DFT results

Calculations on CdMg2Te3 (#9) (gap: HSE06, wavelength: 589, thickness: 30) with r2SCAN yield a calculated Kane energy at the minimum direct band gap of 7.84 eV.
With r2SCAN, we obtain for Ca3LiMg5P5S (#156) (gap: G0W0, wavelength: 589, thickness: 500) a calculated Kane energy at the minimum direct band gap of 0.00 eV.